DFT results

We ran HSE06 + spin-orbit coupling on electron transport in Ca2BiO2(AsO4) (Cmc21, no. 36) and found that its maximum power factor divided by relaxation time at room temperature is 9.6 ×10¹⁰ W/(m K² s), its maximum power factor divided by relaxation time at 600 K is 19 ×10¹⁰ W/(m K² s) and its maximum power factor divided by relaxation time at 900 K is 25 ×10¹⁰ W/(m K² s). We ran r²SCAN + spin-orbit coupling on holes in RhAs2 (P21/c) (remark: The undoped crystal's own electrons and holes change the coefficient by 10 μV/K or more up to 10¹⁹ per cm³ at 600 K and up to 10²⁰ at 900 K, and the second set's often at heavier doping and lower temperature too. Those values hang on the gap, and on giving electrons and holes the same relaxation time. r2SCAN usually makes a gap too narrow. HSE06 gives these bands a gap of 0.68 eV) and found that its maximum S²σ/τ at room temperature for abs(S) ≥ 100 μV/K is 21 ×10¹⁰ W/(m K² s). We ran HSE06 + spin-orbit coupling on p-type carriers in YTeO3(NO3) (Cmce, no. 64) and found that its maximum power factor divided by relaxation time at room temperature is 5.7 ×10¹⁰ W/(m K² s), its maximum power factor divided by relaxation time at 600 K is 8.4 ×10¹⁰ W/(m K² s) and its maximum power factor divided by relaxation time at 900 K is 9.0 ×10¹⁰ W/(m K² s). When electron transport in Zn2SiSe4 (I-42m, no. 121) is calculated with HSE06 + spin-orbit coupling, the maximum S²σ/τ at room temperature for abs(S) ≥ 100 μV/K is 2.0 ×10¹⁰ W/(m K² s) and the maximum S²σ/τ at 600 K for abs(S) ≥ 100 μV/K is 5.7 ×10¹⁰ W/(m K² s). We ran r²SCAN + spin-orbit coupling on p-type carriers in defect chalcopyrite HgAl2S4 and found that its maximum power factor divided by relaxation time at room temperature is 32 ×10¹⁰ W/(m K² s), its maximum power factor divided by relaxation time at 600 K is 39 ×10¹⁰ W/(m K² s) and its maximum power factor divided by relaxation time at 900 K is 40 ×10¹⁰ W/(m K² s). When p-type carriers in CdGa2SnAs4 (I-42m, no. 121) is calculated with HSE06 + spin-orbit coupling, the maximum power factor divided by relaxation time at room temperature is 7.8 ×10¹⁰ W/(m K² s), the maximum power factor divided by relaxation time at 600 K is 28 ×10¹⁰ W/(m K² s) and the maximum power factor divided by relaxation time at 900 K is 56 ×10¹⁰ W/(m K² s). We ran r²SCAN + spin-orbit coupling on electron transport in CaGaSn (P63/mmc, no. 194) (remark: The undoped crystal's own electrons and holes change the coefficient by 10 μV/K or more up to 10²¹ per cm³ at 300 K, up to 10²¹ at 600 K and up to 10²¹ at 900 K, and the second set's often at heavier doping and lower temperature too. Those values hang on the overlap, and on giving electrons and holes the same relaxation time. r2SCAN can close a real gap. HSE06 gives these bands no gap) and found that its maximum power factor divided by relaxation time at 600 K is 14 ×10¹⁰ W/(m K² s) and its maximum power factor divided by relaxation time at 900 K is 28 ×10¹⁰ W/(m K² s). When electron transport in half-Heusler ZrNiGe (F-43m, no. 216) is calculated with HSE06 + spin-orbit coupling, the maximum power factor divided by relaxation time at room temperature is 16 ×10¹⁰ W/(m K² s), the maximum power factor divided by relaxation time at 600 K is 42 ×10¹⁰ W/(m K² s) and the maximum power factor divided by relaxation time at 900 K is 72 ×10¹⁰ W/(m K² s). When electron transport in C12H21N2NaS (P-1, no. 2) is calculated with HSE06 + spin-orbit coupling (remark: The electrons are so heavy that they may hop rather than move in bands, which the calculation assumes), the maximum power factor divided by relaxation time at room temperature is 1.9 ×10¹⁰ W/(m K² s), the maximum power factor divided by relaxation time at 600 K is 1.7 ×10¹⁰ W/(m K² s) and the maximum power factor divided by relaxation time at 900 K is 1.9 ×10¹⁰ W/(m K² s). We ran HSE06 + spin-orbit coupling on electron transport in Cu2MgTiSe4 (I-42m, no. 121) and found that its maximum power factor divided by relaxation time at room temperature is 8.0 ×10¹⁰ W/(m K² s), its maximum power factor divided by relaxation time at 600 K is 24 ×10¹⁰ W/(m K² s) and its maximum power factor divided by relaxation time at 900 K is 35 ×10¹⁰ W/(m K² s). When electrons in SnO (Pmn21) is calculated with HSE06 + spin-orbit coupling, the maximum S²σ/τ at room temperature for abs(S) ≥ 100 μV/K is 3.6 ×10¹⁰ W/(m K² s) and the maximum S²σ/τ at 600 K for abs(S) ≥ 100 μV/K is 26 ×10¹⁰ W/(m K² s). When p-type carriers in KSn2(PO4)3 (R-3, no. 148) is calculated with HSE06 + spin-orbit coupling (remark: The holes are so heavy that they may hop rather than move in bands, which the calculation assumes), the maximum power factor divided by relaxation time at room temperature is 4.2 ×10¹⁰ W/(m K² s), the maximum power factor divided by relaxation time at 600 K is 4.5 ×10¹⁰ W/(m K² s) and the maximum power factor divided by relaxation time at 900 K is 5.0 ×10¹⁰ W/(m K² s). We ran HSE06 + spin-orbit coupling on p-type carriers in La3TaO7 (P-1, no. 2) (remark: The holes are so heavy that they may hop rather than move in bands, which the calculation assumes) and found that its maximum power factor divided by relaxation time at room temperature is 11 ×10¹⁰ W/(m K² s), its maximum power factor divided by relaxation time at 600 K is 13 ×10¹⁰ W/(m K² s) and its maximum power factor divided by relaxation time at 900 K is 13 ×10¹⁰ W/(m K² s). We ran r²SCAN + spin-orbit coupling on electron transport in PdIn6Ga2O8 (Fm-3m, no. 225) and found that its maximum power factor divided by relaxation time at room temperature is 1.7 ×10¹⁰ W/(m K² s), its maximum power factor divided by relaxation time at 600 K is 4.6 ×10¹⁰ W/(m K² s) and its maximum power factor divided by relaxation time at 900 K is 12 ×10¹⁰ W/(m K² s). When electron transport in Cu2CdGeTeS3 (Cm, no. 8) is calculated with r²SCAN + spin-orbit coupling (remark: The undoped crystal's own electrons and holes change the coefficient by 10 μV/K or more up to 10¹⁸ per cm³ at 600 K and up to 10¹⁹ at 900 K, and the second set's often at heavier doping and lower temperature too. Those values hang on the gap, and on giving electrons and holes the same relaxation time. r2SCAN usually makes a gap too narrow. HSE06 gives these bands a gap of 1.17 eV), the maximum S²σ/τ at room temperature for abs(S) ≥ 100 μV/K is 1.3 ×10¹⁰ W/(m K² s), the maximum S²σ/τ at 600 K for abs(S) ≥ 100 μV/K is 6.5 ×10¹⁰ W/(m K² s) and the maximum S²σ/τ at 900 K for abs(S) ≥ 100 μV/K is 19 ×10¹⁰ W/(m K² s). We ran r²SCAN + spin-orbit coupling on holes in LuBiO3 (Pnma) and found that its maximum power factor divided by relaxation time at room temperature is 6.4 ×10¹⁰ W/(m K² s), its maximum power factor divided by relaxation time at 600 K is 18 ×10¹⁰ W/(m K² s) and its maximum power factor divided by relaxation time at 900 K is 25 ×10¹⁰ W/(m K² s). When holes in Sr2Bi2O2Te3 (C2/m) is calculated with r²SCAN + spin-orbit coupling (remark: The undoped crystal's own electrons and holes change the coefficient by 10 μV/K or more up to 10¹⁹ per cm³ at 900 K, and the second set's often at heavier doping and lower temperature too. Those values hang on the gap, and on giving electrons and holes the same relaxation time. r2SCAN usually makes a gap too narrow. HSE06 gives these bands a gap of 0.84 eV), the maximum power factor divided by relaxation time at 600 K is 29 ×10¹⁰ W/(m K² s) and the maximum power factor divided by relaxation time at 900 K is 47 ×10¹⁰ W/(m K² s). We ran r²SCAN + spin-orbit coupling on p-type carriers in ScPSe4 (P-1, no. 2) (remark: The undoped crystal's own electrons and holes change the coefficient by 10 μV/K or more up to 10¹⁸ per cm³ at 900 K, and the second set's often at heavier doping and lower temperature too. Those values hang on the gap, and on giving electrons and holes the same relaxation time. r2SCAN usually makes a gap too narrow. HSE06 gives these bands a gap of 1.72 eV) and found that its maximum power factor divided by relaxation time at room temperature is 11 ×10¹⁰ W/(m K² s), its maximum power factor divided by relaxation time at 600 K is 20 ×10¹⁰ W/(m K² s) and its maximum power factor divided by relaxation time at 900 K is 26 ×10¹⁰ W/(m K² s). We ran HSE06 + spin-orbit coupling on holes in ZrIrBi (F-43m) and found that its maximum power factor divided by relaxation time at room temperature is 8.3 ×10¹⁰ W/(m K² s), its maximum power factor divided by relaxation time at 600 K is 31 ×10¹⁰ W/(m K² s) and its maximum power factor divided by relaxation time at 900 K is 60 ×10¹⁰ W/(m K² s). When p-type carriers in Hf3GeO8 (P-43m, no. 215) is calculated with HSE06 + spin-orbit coupling, the maximum power factor divided by relaxation time at room temperature is 37 ×10¹⁰ W/(m K² s), the maximum power factor divided by relaxation time at 600 K is 49 ×10¹⁰ W/(m K² s) and the maximum power factor divided by relaxation time at 900 K is 52 ×10¹⁰ W/(m K² s). We ran r²SCAN + spin-orbit coupling on holes in AgGaTeS (Cc) (remark: The undoped crystal's own electrons and holes change the coefficient by 10 μV/K or more up to 10¹⁸ per cm³ at 900 K, and the second set's often at heavier doping and lower temperature too. Those values hang on the gap, and on giving electrons and holes the same relaxation time. r2SCAN usually makes a gap too narrow. HSE06 gives these bands a gap of 1.58 eV) and found that its maximum S²σ/τ at room temperature for abs(S) ≥ 100 μV/K is 3.8 ×10¹⁰ W/(m K² s). When holes in HfZrTiPd4As4 (Pm) is calculated with HSE06 + spin-orbit coupling, the maximum power factor divided by relaxation time at room temperature is 3.1 ×10¹⁰ W/(m K² s), the maximum power factor divided by relaxation time at 600 K is 5.9 ×10¹⁰ W/(m K² s) and the maximum power factor divided by relaxation time at 900 K is 8.7 ×10¹⁰ W/(m K² s). We ran r²SCAN + spin-orbit coupling on electron transport in La2O3 (R-3c, no. 167) and found that its maximum power factor divided by relaxation time at room temperature is 4.0 ×10¹⁰ W/(m K² s), its maximum power factor divided by relaxation time at 600 K is 14 ×10¹⁰ W/(m K² s) and its maximum power factor divided by relaxation time at 900 K is 25 ×10¹⁰ W/(m K² s). When holes in ZrSe5 (Cmcm) is calculated with HSE06 + spin-orbit coupling, the maximum S²σ/τ at 600 K for abs(S) ≥ 100 μV/K is 22 ×10¹⁰ W/(m K² s) and the maximum S²σ/τ at 900 K for abs(S) ≥ 100 μV/K is 30 ×10¹⁰ W/(m K² s).